Computed values

Hg2MoO4·H2O [P2_1] by r2SCAN → enthalpy of formation -1.2 eV per atom
WTaSi [Ima2] by PBEsol → enthalpy of formation -0.4 eV per atom
TbNi2CuSi6 [P4/nmm] by r2SCAN → enthalpy of formation -0.4 eV per atom
LiGe2N3 [Imm2] by r2SCAN → enthalpy of formation -0.4 eV per atom
PbF2 [P-3m1] by r²SCAN+rVV10 → enthalpy of formation -2.4 eV per atom; vs measured: PbF2 (alpha, Pnma): formation enthalpy -676.97 kJ/mol, or -2.3388 eV/atom (298.15 K)
BiPO4 [C2/c] by r²SCAN+rVV10 → enthalpy of formation -2.1 eV per atom; vs measured: BiPO4 (monoclinic, P21/c): formation enthalpy -1173 kJ/mol
Rh2PbBi [P-6m2] by r2SCAN → enthalpy of formation -0.2 eV per atom
BaHfSe3 [Cmc21] by r²SCAN+rVV10 → enthalpy of formation -1.9 eV per atom
Y2ZnN2S [P63/mmc] by r2SCAN → enthalpy of formation -1.6 eV per atom
HfSeS [R-3m] by r²SCAN+rVV10 → enthalpy of formation -1.7 eV per atom
PaP2 [P4/nmm] by r2SCAN → enthalpy of formation -1.2 eV per atom
Li4Zn3CdAs4 [P-43m] by PET-OMAD-S (machine-learned potential) → enthalpy of formation -0.5 eV per atom
CsBa2LuPa2O9 [P-3m1] by r2SCAN → enthalpy of formation -3.5 eV per atom
LaTiVO6 [Pna21] by r2SCAN → enthalpy of formation -3.2 eV per atom
NaV2O5F [I212121] by r2SCAN → enthalpy of formation -2.4 eV per atom
MgZrIr2 [P4/mmm] by r2SCAN → enthalpy of formation -0.8 eV per atom
TaNbN2 [P-6m2], 2/2 SL by revPBE (remark: doubtful: it includes the strain energy of another functional's geometry) → enthalpy of formation -1.2 eV per atom
Na3BiO4 [P2/c] by r2SCAN → enthalpy of formation -1.5 eV per atom; vs measured: formation enthalpy -288 kcal/mol (298 K)
Hf2TiC2N [P-3m1] by PBEsol → enthalpy of formation -1.3 eV per atom
ZrOsInGa4 [P4/mmm] by r2SCAN → enthalpy of formation -0.3 eV per atom
ZrTcP [P-62m] by r2SCAN → enthalpy of formation -1.2 eV per atom
Mn2O3 [R-3] by r2SCAN → enthalpy of formation -2.1 eV per atom; vs measured: Mn2O3 (phase not stated): formation enthalpy -959 kJ/mol, or -1.988 eV/atom (298 K)
RaBaS2 [R-3m] by r2SCAN → enthalpy of formation -2.3 eV per atom
KLaSe4 [P4/nbm] by PBE → enthalpy of formation -1.2 eV per atom
TlF [Pm-3m] by r2SCAN → enthalpy of formation -1.8 eV per atom; vs measured: TlF (Pbcm): formation enthalpy -312.5 kJ/mol (298 K)
Mn6FeAlSi2 [Cmcm] by r2SCAN → enthalpy of formation -0.2 eV per atom
Y2P [R-3m] by r²SCAN+rVV10 → enthalpy of formation -1.2 eV per atom
Ca2SbN3 [C2/m] by r2SCAN → enthalpy of formation -0.7 eV per atom
TbMnO3 [Pnma] by r2SCAN → enthalpy of formation -3.0 eV per atom
delafossite AgAlO2 [R-3m] by r2SCAN → enthalpy of formation -2.2 eV per atom
NiFe2O4 [P-1] by r²SCAN+U → enthalpy of formation -1.6 eV per atom; vs measured: NiFe2O4 (Fd-3m): formation enthalpy -1081.1 kJ/mol
Nb4WTe4 [I4/m] by r2SCAN → enthalpy of formation -0.4 eV per atom